Simulation summary

Na2MgHgF6 (R3) by SCAN+rVV10 -> cell volume V (hexagonal axes) 386.9 Å³, number of atoms in the cell 30
hexagonal Pd2Ge by MS-B86bl -> cell volume V (9 atoms) 133.5 Å³